Calculated properties

| Crystal | Space group | Functional | Bulk modulus [GPa] | lab value |
|---|---|---|---|---|
| rhombohedral As | - | r2SCAN+rVV10 | 43 | bulk modulus 63.1 GPa (298 K) |
| Hf4AgZn | P4/mmm, No. 123 | r2SCAN | 119 | - |
| CoGeS | P21 | r2SCAN | 138 | - |
| Sr2Rh4GeSb3 | P-4m2 | r2SCAN | 99 | - |
| Sr4La2Sb3O2 | I4/mmm, No. 139 | r2SCAN+rVV10 | 52 | - |
| PtPd6Cu | Fm-3m, No. 225 | SevenNet-l3i5 (machine-learned potential) | 168 | - |
| apatite Ca5(PO4)3F | - | r2SCAN | 95 | bulk modulus 94 GPa (fluorapatite, mineral, ultrasonic) |
| CsRbAuBr | F-43m | PET-MAD-S 1.6+D3(BJ) (machine-learned potential) | 9 | - |
| BaSr2Si3O9 | P-1 | r2SCAN | 75 | - |
| Ti3Re8Al | P3m1 | MACE-MPA-0 (machine-learned potential) | 281 | - |
| Li5V3O8 | C2/m, No. 12 | r2SCAN+U | 122 | - |
| Sc2Mg3N | P-3m1, No. 164 | r2SCAN | 63 | - |
| Sb4Se4TeS | C2/m, No. 12 | rev-vdW-DF2 | 37 | - |
| Ti2RuSi2 | P4/mbm, No. 127 | r2SCAN | 186 | - |
| PtCu3 | I4/mmm | r2SCAN | 189 | - |
| Zr4SiTe5 | C2/m | r2SCAN+rVV10 | 57 | - |
| GeSi2S6 | C2/c, No. 15 | r2SCAN | 28 | - |
| La3IrGa | P-1 | r2SCAN | 43 | - |
| W3CrB4 | Amm2, No. 38 | r2SCAN | 322 | - |
| spinel CuCo2Se4 | Fd-3m | r2SCAN | 102 | - |
| La2PdGa3 | Fmmm, No. 69 | r2SCAN | 70 | - |
| Ta8Nb | I4/mmm | r2SCAN | 200 | - |
| Ca(OH)Cl | P63mc | r2SCAN | 46 | - |
| CaYGa3 | Cmcm | r2SCAN | 59 | - |
| Sr2InSbO6 | P21/c | r2SCAN | 153 | - |
| Ni2AuSe3 | P-3m1, No. 164 | r2SCAN | 78 | - |
| BiInSe3 | R3m, No. 160 | r2SCAN+rVV10 | 35 | - |
| CaZnAl | Pnma, No. 62 | r2SCAN | 53 | - |
| TiZrNi | I4mm | PBEsol | 138 | - |
| Ta5W | C2/m, No. 12 | r2SCAN | 216 | - |
| YMnC2 | Amm2, No. 38 | r2SCAN | 141 | - |
| UZr2TaC4 | R3m, No. 160 | r2SCAN | 227 | - |